MnCo (P4/mmm)
functional: r2SCAN
remark: the magnetic order is undecided
net moment per formula unit: 0.9 μB

Heusler Co2FeGa
functional: MGGAC
net moment per formula unit: 5.12 μB

Ba3CoTa2O9 (C2/m)
functional: r2SCAN
remark: another spin order may be lower
net moment per formula unit: 3.0 μB

Fe2Co3 (R-3m)
functional: optPBE-vdW
remark: not the ground state
net moment per formula unit: 8.40 μB

NiCoB (Fmmm)
functional: PBE
remark: other calculations of this phase find no net moment
net moment per formula unit: 0.70 μB

MnRu2Sn (Fm-3m)
functional: optB86b-vdW+SOC
remark: not the ground state
net moment per formula unit: 3.07 μB

ZrAg2 (I4/mmm)
functional: r2SCAN
net moment per formula unit: 0.00 μB

SrSnO2 (Pmmn)
functional: r2SCAN+rVV10
net moment per formula unit: 0.00 μB

In4Ta4MoSe10 (P-3m1)
functional: rev-vdW-DF2
net moment per formula unit: 0.00 μB

KLaPuCl6 (P-31c)
functional: r2SCAN+rVV10
net moment per formula unit: 6.00 μB

Li4Bi4Cu2S9 (R-3m)
functional: r2SCAN+D4
net moment per formula unit: 0.00 μB

Mn3Co4Ga (P4/mmm)
functional: WC
net moment per formula unit: 11.99 μB

VMo4GeB2 (I4/mcm)
functional: r2SCAN
net moment per formula unit: 0.00 μB

CrWB4 (P6/mmm)
functional: HSEsol
remark: other calculations of this phase find no net moment
net moment per formula unit: 2.47 μB

Ca2Y3In3Te8 (R-3m)
functional: r2SCAN
net moment per formula unit: 0.00 μB

Sc3CoNi2 (P4/mmm)
functional: r2SCAN
net moment per formula unit: 0.89 μB

AlTcN2 (P-4m2)
functional: r2SCAN
net moment per formula unit: 0.00 μB

Li3UN3 (I4mm)
functional: r2SCAN
net moment per formula unit: 0.00 μB

FGT (P6_3/mmc)
functional: LDA
net moment per formula unit: 6.64 μB

Zr2S3Cl (R-3m)
functional: r2SCAN
remark: the magnetic order is undecided
net moment per formula unit: 0.00 μB

Zr6TlAl6C9Sb2 (P-3m1)
functional: r2SCAN
net moment per formula unit: 0.00 μB

CaRh5Ge3 (Cmcm)
functional: r2SCAN
net moment per formula unit: 0.00 μB

PrCoSi (P4/nmm)
functional: r2SCAN
remark: other calculations of this phase find no net moment
net moment per formula unit: 2.79 μB

Zn4InP5 (P21/m)
functional: r2SCAN+rVV10
net moment per formula unit: 0.00 μB